With r2SCAN meta-GGA, we obtain for SnAu in Pnma, No. 62 a highest phonon energy of 18 meV.
With r2SCAN meta-GGA, we obtain for ZrTe₄ in P4/mcc, No. 124 a highest phonon energy of 27 meV.
Calculations on Hf₄BN₃ in Pm-3m, No. 221 with r2SCAN meta-GGA yield a highest phonon energy of 86 meV.
With PBEsol on HSE06 bands, we obtain for holes in Mg2PN3 in Cmc21 a highest phonon energy of 140 meV.